Ti2C in Fd-3m, (311) surface
functional: r2SCAN
surface energy per unit area: 2.63 J/m^2

(10-11) LuCo<sub>3</sub>Be<sub>2</sub> surface in P6/mmm
functional: PBEsol
surface energy per unit area: 2.57 J/m^2

(101) Cd<sub>5</sub>OS<sub>4</sub> surface in I-4m2
functional: r2SCAN
surface energy per unit area: 0.56 J/m^2

Mg3PtPd in Cmcm, (010) surface, 15.9 Å film
functional: r2SCAN
surface energy per unit area: 0.64 J/m^2

X2-Lu2SiO5 in C2/c, (10-1) surface, ending in O over O and Lu
functional: r2SCAN
surface energy per unit area: 1.15 J/m^2

(101) YNiSn<sub>3</sub> surface in Pbcm, spin-paired calculation
functional: r2SCAN
surface energy per unit area: 0.95 J/m^2

(120) MgZn<sub>3</sub>S<sub>4</sub> surface in Pmn2<sub>1</sub>
functional: r2SCAN
surface energy per unit area: 0.52 J/m^2

(11-20) GaAl<sub>3</sub>PSb<sub>3</sub> surface in R3m, film thickness 6.4 Å
functional: HSE06
remark: doubtful: it includes the strain energy of another functional's geometry
surface energy per unit area: 0.62 J/m^2

(001) NiPt surface in I4<sub>1</sub>/amd, film thickness 5.7 Å
functional: CHGNet 0.3.0 (machine-learned potential)
surface energy per unit area: 1.48 J/m^2

(101) Be<sub>7</sub>SiN<sub>6</sub> surface in Pmm2
functional: r2SCAN
surface energy per unit area: 1.80 J/m^2

(011) LiAgSe<sub>2</sub> surface in P2<sub>1</sub>/c
functional: r2SCAN+rVV10
remark: may be polar
surface energy per unit area: 0.42 J/m^2

Al3SiCN3 in Pm, (011) surface
functional: r2SCAN
remark: may be polar
surface energy per unit area: 2.59 J/m^2

Mg2HgCdSe4 in I-42m, (102) surface
functional: r2SCAN
surface energy per unit area: 0.40 J/m^2

(211) Pr<sub>2</sub>Pt<sub>2</sub>In surface in P4/mbm
functional: r2SCAN
surface energy per unit area: 1.02 J/m^2

MnIr2 in Cmmm, (311) surface
functional: r2SCAN
surface energy per unit area: 2.30 J/m^2

(20-1) Zr<sub>2</sub>CuGa<sub>3</sub> surface in Cm
functional: r2SCAN
surface energy per unit area: 1.64 J/m^2

ZrPtZn2 in F-43m, (110) surface, 8.9 Å film
functional: HSE06
remark: doubtful: it includes the strain energy of another functional's geometry
surface energy per unit area: 1.53 J/m^2

(100) tetragonal CsHF<sub>2</sub> surface, F-terminated, with CsH beneath
functional: r2SCAN
surface energy per unit area: 0.19 J/m^2

(211) TlGa<sub>8</sub>Al<sub>7</sub>As<sub>16</sub> surface in I-42m
functional: r2SCAN
surface energy per unit area: 0.90 J/m^2

(110) In<sub>2</sub>SeS surface in Pmn2<sub>1</sub>, film thickness 3.8 Å
functional: HSE06
surface energy per unit area: 0.24 J/m^2

(11-20) LiMgPO<sub>4</sub> surface in R3
functional: r2SCAN
surface energy per unit area: 0.93 J/m^2

(001) gamma-LiFeO<sub>2</sub> surface, film thickness 8.1 Å
functional: PBEsol
remark: doubtful
surface energy per unit area: 0.71 J/m^2

(100) Sc<sub>5</sub>HfN<sub>4</sub> surface in C2/m, Sc<sub>2</sub>N-terminated, with ScHfN<sub>2</sub> beneath
functional: r2SCAN
surface energy per unit area: 1.21 J/m^2

(102) LiZn<sub>2</sub>GaS<sub>4</sub> surface in I-42m
functional: r2SCAN+rVV10
surface energy per unit area: 0.71 J/m^2

(20-1) Hf<sub>2</sub>CuSi<sub>2</sub> surface in C2/m
functional: r2SCAN
surface energy per unit area: 1.88 J/m^2

(130) MgB surface in Cmcm
functional: r2SCAN
surface energy per unit area: 0.90 J/m^2

(10-3) LiV<sub>3</sub>O<sub>8</sub> surface in P2<sub>1</sub>/m
functional: r2SCAN
surface energy per unit area: 0.43 J/m^2

(010) TiMo<sub>3</sub> surface in Cmmm, film thickness 6.7 Å
functional: PBEsol
surface energy per unit area: 2.91 J/m^2

NaAuTe in P63/mmc, (11-23) surface
functional: r2SCAN+rVV10
surface energy per unit area: 0.38 J/m^2

Zr4NbGe3 in I4/mcm, (100) surface
functional: r2SCAN
surface energy per unit area: 1.99 J/m^2

Cs2HgBr in Cmcm, (001) surface, 5.2 Å film
functional: PBEsol
surface energy per unit area: 0.17 J/m^2

(001) CaPdSn surface in Pnma, Ca-terminated, with Pd beneath
functional: r2SCAN
surface energy per unit area: 1.06 J/m^2